* orthorhombic SrPbO3, partner: Pt(111): r2SCAN work of adhesion to Pt(111) by r2SCAN 1.55 J/m², wetting ratio with Pt(111) by r2SCAN 0.45, energy of the interface with Pt(111) by r2SCAN 1.17 J/m²